Simulation summary

Calculations on K2ScSbTe2S2 in P2/m with r2SCAN (remark: doubtful: the cell and its end members may not have kept one structure) yield a K2ScSbTe4–K2ScSbS4 mixing energy (P2/m endmembers as reference) of 96.82 meV atom⁻¹.